- MgHg2Zn5Se8 (P3m1): DFT (PBEsol) volume of the unit cell (16 atoms) 389.5 Å³
- Ti6N2O (P-31m): SevenNet-l3i5 (machine-learned potential) volume of the unit cell (Z = 1) 113.4 Å³, volume per atom 12.60 Å³
- Pb3Sn2S3Se2 (I4mm): PET-MAD-S 1.6 (machine-learned potential) volume of the unit cell 545.6 Å³, number of formula units Z 2, volume per atom 27.28 Å³
- WIr2 (Fd-3m): DFT (PBEsol) volume of the unit cell 365.6 Å³, number of formula units Z 8, volume per atom 15.23 Å³
- wurtzite ZnS: PET-OMat-S+D3(BJ) (machine-learned potential) volume of the unit cell (Z = 2) 77.90 Å³, volume per atom 19.48 Å³
- CsHgAs (Cmcm): r2SCAN meta-GGA volume of the unit cell (Z = 4) 477.2 Å³
- Sc4PtCu2Al (R-3m): r2SCAN meta-GGA volume of the unit cell (hexagonal axes, Z = 3) 427.5 Å³
- HgInSb (C2/m): WC volume of the unit cell (Z = 4) 308.7 Å³
- Ag3CrCl2F6 (C2/m): r2SCAN+U volume of the unit cell (24 atoms) 379.2 Å³, volume per atom 15.80 Å³
- CsV(SO4)2 (P-3): r2SCAN+U volume of the unit cell (Z = 1) 183.7 Å³, volume per atom 15.31 Å³
- rock salt PbTe: DFT (PBE) volume of the unit cell (8 atoms) 283.2 Å³
- Ca4IrBi (C2/c): r2SCAN meta-GGA volume of the unit cell (Z = 4) 738.5 Å³, volume per atom 30.77 Å³
- HgCd3S3Te (Cm): PBE+D3 volume of the unit cell 441.5 Å³, number of formula units Z 2
- YNiMnZn (R3m): HSE06 hybrid DFT volume of the unit cell (hexagonal axes) 222.1 Å³, number of formula units Z 3
- Ti4PAsSb2 (P2/m): PET-OMAD-S (machine-learned potential) volume of the unit cell (8 atoms) 146.2 Å³
- TiCoNi13Zn8GaAl6 (Amm2): r2SCAN meta-GGA volume of the unit cell (Z = 2) 717.0 Å³, volume per atom 11.95 Å³